| Compound | Space group | Case | Theory | Remark | Electron band mass [m0] |
|---|---|---|---|---|---|
| CoCdNa<sub>2</sub>O<sub>4</sub> | I-4, no. 82 | - | r2SCAN+U | - | 16.00 |
| SnGa<sub>5</sub>Ac<sub>3</sub>O<sub>14</sub> | P321, no. 150 | - | r2SCAN meta-GGA | - | 0.35 |
| NpHgS<sub>2</sub> | P-3m1, no. 164 | - | r2SCAN+rVV10 | - | 3.90 |
| Ga<sub>2</sub>HgSe<sub>2</sub> | R-3m, no. 166 | - | r2SCAN+rVV10 | - | 0.29 |
| Sr<sub>4</sub>GaCN<sub>5</sub> | P2<sub>1</sub>/c, no. 14 | - | r2SCAN meta-GGA | - | 0.67 |
| PdRb<sub>4</sub>Si<sub>2</sub>O<sub>7</sub> | P-1, no. 2 | - | r2SCAN meta-GGA | - | 3.80 |
| Bi<sub>4</sub>SnS<sub>7</sub> | Cm, no. 8 | under uniaxial strain of -4.5% in the [100] direction, other dimensions fixed | r2SCAN meta-GGA | - | 0.23 |
| GeSe | Cmcm, no. 63 | - | r2SCAN+rVV10 | - | 0.27 |
| CaSr<sub>2</sub>BaS<sub>4</sub> | Cmmm, no. 65 | ε<sub>biax</sub> = -1% in the (001) plane | r2SCAN meta-GGA | doubtful | 0.43 |
| BaHAsO<sub>4</sub>·H<sub>2</sub>O | Pbca, no. 61 | - | r2SCAN meta-GGA | - | 0.51 |
| GaSrSbO | P6<sub>3</sub>mc, no. 186 | - | r2SCAN meta-GGA | - | 0.28 |
| stenonite (Sr<sub>2</sub>AlCO<sub>3</sub>F<sub>5</sub>) | - | - | r2SCAN meta-GGA | - | 2.10 |
| HgSrCs<sub>2</sub>Cl<sub>6</sub> | Fm-3m, no. 225 | - | DFT-LDA | - | 0.39 |
| C<sub>16</sub>H<sub>10</sub>AgClN<sub>4</sub>O<sub>6</sub> | P-1, no. 2 | - | r2SCAN+rVV10 | - | 15.00 |
| PbCoNb | F-43m, no. 216 | - | EV93 | - | 1.35 |
| MoBaO<sub>4</sub> | I4<sub>1</sub>/a, no. 88 | pressurized to 16 GPa | HSE06 hybrid DFT | - | 1.71 |
| NaAtBr<sub>2</sub> | R-3m, no. 166 | - | r2SCAN+rVV10 | - | 0.43 |
| FeGeF<sub>4</sub> | C2/c, no. 15 | - | r2SCAN+U+rVV10 | - | 0.99 |
| TaY<sub>3</sub>O<sub>7</sub> | Cmcm, no. 63 | - | DFT (PBEsol) | doubtful | 0.96 |
| C<sub>24</sub>H<sub>20</sub>N<sub>2</sub>O<sub>10</sub>Pb<sub>2</sub> | P-1, no. 2 | - | r2SCAN+rVV10 | - | 2.30 |
| V<sub>2</sub>HfO<sub>7</sub> | Pa-3, no. 205 | - | r2SCAN meta-GGA | - | 1.10 |
| MnZrF<sub>6</sub>·5H<sub>2</sub>O | C2, no. 5 | - | r2SCAN+U+rVV10 | - | 20.00 |
| GeHfO<sub>3</sub> | Pm-3m, no. 221 | pressurized to 6 GPa | r2SCAN meta-GGA | - | 0.29 |
| Pb5As3O9Cl | P63/m | - | r2SCAN meta-GGA | - | 0.63 |
| γ-MnSe | - | - | SCAN | not the ground state | 0.08 |
| BeBiKF<sub>6</sub> | P2<sub>1</sub>/m, no. 11 | - | r2SCAN meta-GGA | - | 1.90 |
| LaAgGeTe3 | P21/m | - | r2SCAN+rVV10 | - | 0.51 |
| Rb<sub>3</sub>SbSeTe<sub>3</sub> | R3m, no. 160 | - | r2SCAN meta-GGA | - | 0.60 |
| Ho<sub>4</sub>N<sub>2</sub>S<sub>3</sub> | C2/m, no. 12 | - | r2SCAN meta-GGA | - | 1.00 |
| Fe<sub>6</sub>Ba<sub>7</sub>S<sub>14</sub> | C2/c, no. 15 | - | r2SCAN+rVV10 | - | 25.00 |
| NaRb<sub>2</sub>NF<sub>6</sub> | Fm-3m, no. 225 | constrained to the Cs<sub>2</sub>NaNF<sub>6</sub> lattice | DFT (PBEsol) | - | 1.50 |
| K<sub>2</sub>NaCoC<sub>6</sub>N<sub>6</sub> | P2<sub>1</sub>/c, no. 14 | - | r2SCAN meta-GGA | - | 33.00 |